With DFT (r2SCAN), we obtain for monoclinic NiTl<sub>2</sub>KF<sub>6</sub> in C2/m (remark: another spin order may be lower) a total magnetic moment per formula unit of 1.0 μB.
Calculations on triclinic Ni<sub>3</sub>K<sub>4</sub>O<sub>6</sub> in P1 with r2SCAN+U yield a net magnetic moment of 0.00 μB/formula unit.
With hybrid DFT (HSE06), we obtain for MgAl2O4 spinel in Fd-3m a net magnetic moment of 0.00 μB per formula unit.
With DFT (r2SCAN), we obtain for monoclinic Ag<sub>3</sub>SrSb<sub>2</sub> in C2/m a magnetic moment of 0.00 μB/formula unit.
With r2SCAN+D4, we obtain for SiH2F2 in P21/c a magnetic moment per formula unit of 0.00 μB.
With r2SCAN+rVV10, we obtain for Ca2La2C in R-3m a net magnetic moment of 0.00 μB per formula unit.
Calculations on tetragonal NbNaO<sub>3</sub> in I-42d with DFT (r2SCAN) yield a magnetic moment per formula unit of 0.00 μB.
Calculations on rhombohedral Al<sub>4</sub>Fe<sub>2</sub>Mn in R-3m with DFT (r2SCAN) (remark: another spin order may be lower) yield a net magnetic moment of 6.07 μB/formula unit.